Computed values

Task: estimate the r2SCAN+rVV10, corrected for spin-orbit coupling result for ScOs2 (space group P63/mmc).
Answer: formation energy -0.42 eV per atom

Q: What does HSEsol give for monoclinic W2CoRuCu3Ni (space group C2/m)?
A: The magnetic moment is 0.51 μB per atom.

Q: What does r2SCAN with HSE06 band edges give for a S atom occupying a N lattice site in rhombohedral SrC2O2N2 (space group R3c) (Wyckoff site 18b, x = 0.02, y = 0.12, z = 0.64)?
A: The transition level above valence band (+1/0) is 3.70 eV, the transition level below conduction band (+1/0) is 1.68 eV, the transition level above valence band (0/-1) is 4.92 eV and the transition level below conduction band (0/-1) is 0.46 eV.

Q: What does r2SCAN give for tetragonal CeNiGa6 (space group P4/mmm)?
A: The mean Bader charge (Ce) is 1.41 e, the mean Bader charge (Ni) is -0.58 e and the mean Bader charge (Ga) is -0.14 e.

Q: What does r2SCAN+rVV10 give for trigonal Sn3PtS3Se5 (space group P3m1)?
A: The lattice constant a is 3.733 Å and the lattice constant c is 23.68 Å.

Q: What does r2SCAN give for monoclinic Sr3Pd4Al7 (space group C2/m)?
A: The shear modulus is 38.9 GPa, the Young's modulus is 96.4 GPa, the Poisson ratio is 0.24, the density is 4.91 g/cm³, the hydrostatic bulk modulus is 57.8 GPa and the universal anisotropy index is 0.55.

Q: What does r2SCAN give for tetragonal Na2Sr2Tl (space group I4/mmm)?
A: The quadrupole coupling size (Sr) is 11.4 MHz, the highest NQR line (Sr) is 1.91 MHz, the field gradient Vzz (Tl) is -12.0 ×10²¹ V/m² and the field gradient's asymmetry (Tl) is 0.00.

Q: What does HSE06+D3(BJ) give for Ba2Ca2IBr7 (space group Cm) (on the lattice of Sr2Ca2IBr7)?
A: The lowest optical phonon at the zone centre (negative if imaginary) is 16.68 cm⁻¹.